Zn₂SeTe (R3m)
functional: DFT-PBEsol
volume of the conventional unit cell (hexagonal axes): 301.8 Å³
number of formula units Z: 3

Os₂MoAl (Fm3̄m)
functional: DFT-r2SCAN
unit cell volume (16 atoms): 228.6 Å³
volume per atom: 14.29 Å³

yttrium monocarbide (I4̄2d)
functional: r²SCAN+rVV10
unit cell volume: 512.0 Å³
number of atoms in the cell: 32

Y₃LuSi₄ (Cm)
functional: DFT-r2SCAN
cell volume V (Z = 2): 340.2 Å³

AgCu₂Ti₂ (R3m)
functional: EAM (force field)
unit cell volume (hexagonal axes): 234.8 Å³
number of formula units Z: 3

Sc₂MnNi (P4/mmm)
functional: DFT (LDA)
remark: doubtful
volume of the unit cell (Z = 1): 58.51 Å³

PCl3 (Pnma)
functional: r²SCAN+D4
cell volume V (16 atoms): 455.4 Å³

Sr₂PdLiAs₂ (Amm2)
functional: MACE-MPA-0 (machine-learned potential)
volume of the unit cell: 286.9 Å³
number of atoms in the cell: 12

C₂H₆O₆Zn (P2₁/c)
functional: r²SCAN+rVV10
conventional cell volume (Z = 4): 547.2 Å³
volume per atom: 9.120 Å³

Pt₉Si (P6̄2m)
functional: DFT-r2SCAN
unit cell volume (10 atoms): 160.2 Å³

CdHgSe₂ (Cm)
functional: SevenNet-0+D3(BJ) (machine-learned potential)
cell volume: 467.6 Å³
number of atoms in the cell: 16
volume per atom: 29.23 Å³

TiTa₂WReB₄C₃ (P3m1)
functional: DFT-r2SCAN
unit cell volume: 116.2 Å³
number of formula units Z: 1

HgZn3S4 (P3m1)
functional: Stillinger-Weber (force field)
cell volume V: 168.5 Å³
number of formula units Z: 1

HgAs₂O₆ (P3̄1m)
functional: RPBE
cell volume V (Z = 1): 114.8 Å³

Ag₃Al₄ (R3m)
functional: DFT-PBEsol
unit cell volume (hexagonal axes, 21 atoms): 341.6 Å³

Cs2BrCl (P4/mmm)
functional: MACE-MPA-0+D3(BJ) (machine-learned potential)
cell volume: 150.4 Å³
number of formula units Z: 1

Zr₂BS MAX phase
functional: DFT-PBEsol
unit cell volume: 127.9 Å³
number of atoms in the cell: 8
volume per atom: 15.99 Å³

NaAgB2Se4 (I422)
functional: PET-OMAD-S (machine-learned potential)
cell volume V (Z = 2): 290.2 Å³

Cu₃Ir₄Ge₂ (P3̄m1)
functional: MACE-MPA-0 (machine-learned potential)
cell volume V (Z = 1): 121.9 Å³

EuPtAlSn (Cmc2₁)
functional: DFT-r2SCAN
unit cell volume (Z = 4): 355.0 Å³
volume per atom: 22.19 Å³

MoAuSe4 (P2/m)
functional: DFT-r2SCAN
unit cell volume (Z = 1): 140.4 Å³
volume per atom: 23.39 Å³

La₂ZnVO₆ (P4/mmm)
functional: MACE-MPA-0 (machine-learned potential)
unit cell volume (10 atoms): 122.4 Å³
volume per atom: 12.24 Å³

A15 Mo₃Pt
functional: DFT (LDA)
cell volume (8 atoms): 119.8 Å³
volume per atom: 14.97 Å³

C15 ZrCr₂
functional: r²SCAN+rVV10
unit-cell volume: 390.2 Å³
number of atoms in the cell: 24
volume per atom: 16.26 Å³